Calculated properties

Within HSE06+SOC, electron transport in BaSe2S in P-42_1m is found to have a maximum PF/τ at 600 K with a Seebeck coefficient of at least 100 μV/K in magnitude of 15 ×10¹⁰ W/(m K² s). Within HSE06+SOC, electron transport in RbSn2Br5 in I4/mcm is found to have a maximum PF/τ at 600 K with a Seebeck coefficient of at least 100 μV/K in magnitude of 14 ×10¹⁰ W/(m K² s). Within r²SCAN+SOC, p-type transport in HgC4N2H4Br2 in C2/m is found to have a (S²σ/τ)_max at T = 300 K of 16 ×10¹⁰ W/(m K² s), a (S²σ/τ)_max at T = 600 K of 27 ×10¹⁰ W/(m K² s) and a (S²σ/τ)_max at T = 900 K of 33 ×10¹⁰ W/(m K² s). Within r²SCAN+SOC, electron transport in LaCuMgSe3 in P2_1/m (remark: The undoped crystal's own electrons and holes change the coefficient by 10 μV/K or more up to 10¹⁸ per cm³ at 900 K, and the second set's often at heavier doping and lower temperature too. Those values hang on the gap, and on giving electrons and holes the same relaxation time. r2SCAN usually makes a gap too narrow. HSE06 gives these bands a gap of 1.49 eV) is found to have a (S²σ/τ)_max at T = 300 K of 3.5 ×10¹⁰ W/(m K² s), a (S²σ/τ)_max at T = 600 K of 9.2 ×10¹⁰ W/(m K² s) and a (S²σ/τ)_max at T = 900 K of 16 ×10¹⁰ W/(m K² s).